Computed values

Task: estimate the DFT (r2SCAN) result for Ca2Au2In3Al (Cm).
Answer: EFG Vzz (Al) 1.72 ×10²¹ V/m², asymmetry parameter of the electric field gradient at Al 0.15, magnitude of the Al quadrupole coupling constant 6.10 MHz and highest nuclear quadrupole resonance frequency of aluminum 1.82 MHz

Task: estimate the r²SCAN+SOC result for orthorhombic MgHgSe2 (Pmn21) (remark: The undoped crystal's own electrons and holes change the coefficient by 10 μV/K or more up to 10¹⁸ per cm³ at 900 K, and the second set's often at heavier doping and lower temperature too. Those values hang on the gap, and on giving electrons and holes the same relaxation time. r2SCAN usually makes a gap too narrow. HSE06 gives these bands a gap of 1.28 eV).
Answer: intrinsic electrical conductivity divided by the relaxation time at 600 K 0.0010 ×10¹⁸ per Ω m s and intrinsic electrical conductivity divided by the relaxation time at 900 K 0.028 ×10¹⁸ per Ω m s

Task: estimate the hybrid DFT (HSE06) result for tetragonal Rb2TiBr2Cl4 (I4/mmm) (remark: doubtful: it includes the strain energy of another functional's geometry).
Answer: mixing energy relative to Rb2TiBr6 and Rb2TiCl6 in the Fm-3m structure 1.900 meV atom⁻¹

Task: estimate the DFT (r2SCAN) result for tetragonal Ca(AsF6)2 (calcium hexafluoroarsenate) (I-42d).
Answer: maximum Pockels coefficient r_max 0.41 pm/V, largest EO figure of merit n³r 1.02 pm/V and largest n³r divided by the dielectric constant along the field 0.27 pm/V

Q: What does DFT (r2SCAN) give for Sr2Au6Si (Fm-3m)?
A: The V/N is 21.7 A^3/atom.

Q: What does DFT (r2SCAN) give for orthorhombic NiSbAs (Pmn21)?
A: The E_f is -0.22 eV/atom.

Task: estimate the MACE-MPA-0 (machine-learned potential) result for LaBiAl2O6 (I4mm).
Answer: E_f -2.83 eV/atom

Q: What does r²SCAN+D3(BJ) give for orthorhombic C18Br6 (Fdd2)?
A: The d_max from C to its first coordination shell is 1.387 Å.

Q: What does r²SCAN+D3(BJ) give for rhombohedral Sc2GeO4 (R-3m)?
A: The electronic DOS in a window of about ±0.2 eV centered on the Fermi energy is 0.257 states/eV per atom.

Task: estimate the DFT (r2SCAN) result for Mg4InSn (P4/mmm).
Answer: B0 42 GPa

Task: estimate the DFT (r2SCAN) result for Au6Zn8Sn (R-3).
Answer: real part of the dielectric constant at a wavelength of 633 nm -13 and ε2 at 633 nm 21

Q: What does DFT (r2SCAN) give for monoclinic TiAs2O7 (titanium pyroarsenate) (C2/c)?
A: The E_above_hull is 0.0 meV atom⁻¹, the cohesive energy Ec is 4.92 eV/atom and the crystal density is 4.07 g/cm³.